DFT results

Compound	Space group	Theory	Result
barium lanthanum platinum telluride BaLa2PtTe5	P4/mbm, #127	r²SCAN+rVV10	density of states effective mass for electrons 0.42 m_0; effective density of states in the conduction band at room temperature 6.7e+18 cm^-3; energy separation to the next conduction band 0.54 eV; hole effective mass mp* 1.4 m_0; hole density-of-states effective mass 2.4 m_0; effective density of states for holes at room temperature 9.5e+19 cm^-3
ordered Rb0.5Li0.5PuSe2	Cmcm, #63	r²SCAN+rVV10	density of states effective mass for electrons 9.9 m_0; effective density of states in the conduction band at room temperature 7.8e+20 cm^-3; splitting between the lowest CB and the next like-spin CB 0.00 eV; hole effective mass mp* 3.9 m_0; hole density-of-states effective mass 3.5 m_0; effective density of states for holes at room temperature 1.6e+20 cm^-3
LaSc(AsO4)2	P-3m1, #164	DFT (r2SCAN)	density of states effective mass for electrons 1.8 m_0; effective density of states in the conduction band at room temperature 5.8e+19 cm^-3; energy separation to the next conduction band 0.40 eV; hole effective mass mp* 6.0 m_0; hole density-of-states effective mass 9.3 m_0; effective density of states for holes at room temperature 7.2e+20 cm^-3
La3NTe3	C2/m, #12	r²SCAN+rVV10	density of states effective mass for electrons 1.0 m_0; effective density of states in the conduction band at room temperature 2.6e+19 cm^-3; energy separation to the next conduction band 0.00 eV; hole effective mass mp* 1.0 m_0; hole density-of-states effective mass 1.0 m_0; effective density of states for holes at room temperature 2.6e+19 cm^-3
Pr2Te4O11	C2/c	DFT (r2SCAN)	density of states effective mass for electrons 3.9 m_0; effective density of states in the conduction band at room temperature 1.9e+20 cm^-3; energy separation to the next conduction band 0.02 eV; hole effective mass mp* 2.1 m_0; hole density-of-states effective mass 2.2 m_0; effective density of states for holes at room temperature 8.3e+19 cm^-3
IrTlPbH6	P3m1	DFT (r2SCAN)	density of states effective mass for electrons 3.2 m_0; effective density of states in the conduction band at room temperature 1.5e+20 cm^-3; energy separation to the next conduction band 0.83 eV; hole effective mass mp* 2.2 m_0; hole density-of-states effective mass 11 m_0; effective density of states for holes at room temperature 8.5e+20 cm^-3
Na2S4O6·2H2O	C2, #5	DFT (r2SCAN)	density of states effective mass for electrons 7.5 m_0; effective density of states in the conduction band at room temperature 5.2e+20 cm^-3; energy separation to the next conduction band 0.50 eV; hole effective mass mp* 2.5 m_0; hole density-of-states effective mass 7.6 m_0; effective density of states for holes at room temperature 5.2e+20 cm^-3
magnesium gallium aluminum telluride MgGaAlTe4	I-4, #82	r²SCAN+rVV10	density of states effective mass for electrons 0.36 m_0; effective density of states in the conduction band at room temperature 5.5e+18 cm^-3; energy separation to the next conduction band 0.83 eV; hole effective mass mp* 0.92 m_0; hole density-of-states effective mass 2.8 m_0; effective density of states for holes at room temperature 1.2e+20 cm^-3